Simulation summary

DFT (r2SCAN) gives HfFeAl in Imma a L* value of 78, a CIELAB red-green coordinate a* of 1, a b* (CIELAB color) of 2 and a chroma (C*ab) of 2.
DFT (r2SCAN) gives Mg3RhSn in Cmcm a L* value of 78, a CIELAB red-green coordinate a* of -4, a b* (CIELAB color) of -3 and a chroma (C*ab) of 5.
DFT (r2SCAN) gives Ba2IrGa7 in P-4m2 a L* value of 82, a CIELAB red-green coordinate a* of -1, a b* (CIELAB color) of 8 and a chroma (C*ab) of 8.
DFT (r2SCAN) gives HfNb2Cr8Al in R3m a L* value of 84, a CIELAB red-green coordinate a* of -2, a b* (CIELAB color) of 3 and a chroma (C*ab) of 3.
DFT (r2SCAN) gives rocksalt americium monosulfide a L* value of 59, a CIELAB red-green coordinate a* of 3, a b* (CIELAB color) of 11 and a chroma (C*ab) of 11.
DFT (r2SCAN) predicts that Ca3Au4Zn2 in C2/m has a L* value of 81, a CIELAB red-green coordinate a* of 2, a b* (CIELAB color) of -1 and a chroma (C*ab) of 3.
DFT (r2SCAN) predicts that La2Rh5Ga2Sn in P4/mbm has a L* value of 76, a CIELAB red-green coordinate a* of 0.00, a b* (CIELAB color) of 9 and a chroma (C*ab) of 9.
DFT (r2SCAN) gives LiNi2P2 in I4/mmm a L* value of 71, a CIELAB red-green coordinate a* of 5, a b* (CIELAB color) of 9 and a chroma (C*ab) of 10.
DFT (r2SCAN) predicts that Y6SnAs2S3 in C2/m has a L* value of 60, a CIELAB red-green coordinate a* of 2, a b* (CIELAB color) of -3 and a chroma (C*ab) of 4.
DFT (r2SCAN) predicts that Y3Mg3CuAgAu in P-6 has a L* value of 85, a CIELAB red-green coordinate a* of -2, a b* (CIELAB color) of 9 and a chroma (C*ab) of 9.
DFT (r2SCAN) predicts that CaIrGeSi2 in I4mm has a L* value of 78, a CIELAB red-green coordinate a* of 2, a b* (CIELAB color) of 3 and a chroma (C*ab) of 4.
DFT (r2SCAN) predicts that NbPdAu in I4mm has a L* value of 83, a CIELAB red-green coordinate a* of 1, a b* (CIELAB color) of 11 and a chroma (C*ab) of 11.
DFT (r2SCAN) gives CuTiS3 in Pnma a L* value of 68, a CIELAB red-green coordinate a* of -4, a b* (CIELAB color) of -2 and a chroma (C*ab) of 4.
DFT (r2SCAN) gives LaAgAl3 in Cmcm a L* value of 80, a CIELAB red-green coordinate a* of 1, a b* (CIELAB color) of 3 and a chroma (C*ab) of 3.
r2SCAN+rVV10 predicts that Cs3Ag2BaBr9 in P-3m1 has a L* value of 29, a CIELAB red-green coordinate a* of 28, a b* (CIELAB color) of 9 and a chroma (C*ab) of 30.
DFT (r2SCAN) gives KScCu2P2 in P-3m1 a L* value of 72, a CIELAB red-green coordinate a* of 2, a b* (CIELAB color) of 9 and a chroma (C*ab) of 9.
DFT (r2SCAN) gives La3Si5 in P-62c a L* value of 76, a CIELAB red-green coordinate a* of 1, a b* (CIELAB color) of 0.00 and a chroma (C*ab) of 1.
DFT (r2SCAN) gives MgCuGe in P4/nmm a L* value of 64, a CIELAB red-green coordinate a* of 31, a b* (CIELAB color) of -7 and a chroma (C*ab) of 32.
DFT (r2SCAN) predicts that Y5Rh2Cu in I4/mcm has a L* value of 78, a CIELAB red-green coordinate a* of 1, a b* (CIELAB color) of 3 and a chroma (C*ab) of 3.
DFT (r2SCAN) gives Ba2InGa3Ge4 in P-4m2 a L* value of 79, a CIELAB red-green coordinate a* of -1, a b* (CIELAB color) of -4 and a chroma (C*ab) of 4.
DFT (r2SCAN) predicts that Sc2HfIr3 in P4/mmm has a L* value of 74, a CIELAB red-green coordinate a* of 7, a b* (CIELAB color) of 10 and a chroma (C*ab) of 12.
r2SCAN+rVV10 predicts that AuHg3Br in R-3m has a L* value of 69, a CIELAB red-green coordinate a* of -1, a b* (CIELAB color) of -9 and a chroma (C*ab) of 9.
DFT (r2SCAN) predicts that Sr4CuGa3 in Pmm2 has a L* value of 74, a CIELAB red-green coordinate a* of 5, a b* (CIELAB color) of 1 and a chroma (C*ab) of 5.
DFT (r2SCAN) gives Zr3Pd2PtAl3 in P-62m a L* value of 80, a CIELAB red-green coordinate a* of 1, a b* (CIELAB color) of 3 and a chroma (C*ab) of 3.
DFT (r2SCAN) gives SrNi2B2 in Cmcm a L* value of 71, a CIELAB red-green coordinate a* of -6, a b* (CIELAB color) of 1 and a chroma (C*ab) of 6.
DFT (r2SCAN) predicts that PuZnPN in R-3m has a L* value of 61, a CIELAB red-green coordinate a* of 0.00, a b* (CIELAB color) of -1 and a chroma (C*ab) of 1.
r2SCAN+rVV10 predicts that La4Sb3N2 in C2/m has a L* value of 62, a CIELAB red-green coordinate a* of 0.00, a b* (CIELAB color) of -2 and a chroma (C*ab) of 2.
DFT (r2SCAN) predicts that TaNbVRu in P4mm has a L* value of 78, a CIELAB red-green coordinate a* of 3, a b* (CIELAB color) of 0.00 and a chroma (C*ab) of 3.
DFT (r2SCAN) predicts that CrCo2ZnN in P4/mmm has a L* value of 75, a CIELAB red-green coordinate a* of 3, a b* (CIELAB color) of 7 and a chroma (C*ab) of 7.
DFT (r2SCAN) predicts that Ca3Pd2Ga9 in Immm has a L* value of 82, a CIELAB red-green coordinate a* of 1, a b* (CIELAB color) of 3 and a chroma (C*ab) of 3.
DFT (r2SCAN) gives Y2MnInC in P4/mmm a L* value of 75, a CIELAB red-green coordinate a* of -1, a b* (CIELAB color) of 1 and a chroma (C*ab) of 2.
DFT (r2SCAN) gives Ba4AgAuO in Cmcm a L* value of 70, a CIELAB red-green coordinate a* of 9, a b* (CIELAB color) of 23 and a chroma (C*ab) of 24.